- USb₂O₆ in C2/m, monoclinic: r2SCAN+rVV10 (remark: or more) largest principal value of the conduction-band effective mass tensor 50 m_0
- BiCl₃ in Immm, orthorhombic: r2SCAN+D4 (remark: or more) largest principal value of the conduction-band effective mass tensor 50 m_0